Q: What does DFT-r2SCAN give for CaLa2S4 (calcium lanthanum sulfide) (space group I-42d, No. 122)?
A: The constant-volume specific heat (Cv, 298 K) is 0.366 kJ/(kg K).

Q: What does DFT-r2SCAN give for Li3Al(BO3)2 (space group P-1, No. 2) (600 K)?
A: The κL,a is 3.8 W/mK, the lattice thermal conductivity κl in the b direction is 2.1 W/mK and the κL along c is 2.5 W/mK.

Q: What does DFT-HSE06 give for O vacancy in amorphous Nb2O5 (mean over sites) (remark: this method failed its lab check; a learned potential made the glass; the carrier often lies away from the defect)?
A: The transition level ε(2+/0) measured from the VBM is 3.74 eV and the transition level ε(2+/0) measured down from the CBM is 0.57 eV.

Task: estimate the DFT-r2SCAN result for intermetallic Zr4Mo4Al3Ga (space group Amm2, No. 38) ((001) plane strained biaxially by -1.2%).
Answer: mean density of states in a window of roughly ±0.4 eV centred on EF 0.502 states/eV per atom and average of the two in-plane principal stresses (tension taken as positive) -3.611 GPa

Task: estimate the HISS result for intermetallic MgCuAl (space group Imma, No. 74).
Answer: calculated band gap 0.00 eV

Q: What does MACE-MPA-0+D3(BJ) (machine-learned potential) give for Y2SSeH2 (space group P-3m1, No. 164)?
A: The lowest zone-center optical phonon frequency (negative if imaginary) is 109.1 cm-1.

Q: What does DFT-HSE06 give for YFeCrO5 (yttrium iron chromium oxide) (space group P21/c, No. 14)?
A: The calculated band gap is 1.67 eV.

Task: estimate the MS2 result for HgP2 (mercury phosphide) (space group P-3m1, No. 164).
Answer: mean density of states in a window of roughly ±0.2 eV centred on EF 0.027 states/eV per atom

Q: What does DFT-r2SCAN give for Ag4CdSi2S7 (space group Cc, No. 9)?
A: The Kurtz–Perry effective second-harmonic generation coefficient dKP is 10.4 pm/V, the d_max for E(2ω) ∥ E(ω) is 19.3 pm/V and the Miller coefficient is 0.085 pm/V.

Q: What does DFT-PBEsol give for HfTiRhAu3 (space group P4mm) (1 + 1 superlattice)?
A: The E_form is -0.63 eV atom⁻¹.

Task: estimate the r2SCAN, of the electrons alone, at long wavelengths result for MgSb2S4 (space group R-3m, No. 166).
Answer: birefringence Δn 0.712 and refr. index 3.221

Q: What does DFT-r2SCAN give for intermetallic Sc8RhPd2 (space group C2/m, No. 12)?
A: The volume per atom is 20.8 Å³ per atom.

Q: What does DFT-r2SCAN give for Ca2RhPtN (space group P4/mmm)?
A: The reflectivity (450 nm) is 52 %, the reflectivity (550 nm) is 61 %, the reflectivity (633 nm) is 65 % and the reflectivity (650 nm) is 65 %.

Task: estimate the PBEsol + spin-orbit coupling result for Ca2Pt3ZnSi4 (calcium platinum zinc silicide) (space group P-4m2, No. 115).
Answer: electron-phonon resistivity at 300 K 26.0 μΩ·cm

Task: estimate the r2SCAN+U result for Ba3Cr2NpO9 (barium chromium neptunium oxide) (space group P-3m1, No. 164).
Answer: in-plane (ab) electron effective mass 21 m_0

Q: What does DFT-r2SCAN give for Mg2Pd5Sb (magnesium palladium antimonide) (space group Pbam, No. 55)?
A: The Sb NQCC (absolute value) is 70.0 MHz and the highest NQR transition frequency for Sb is 21.0 MHz.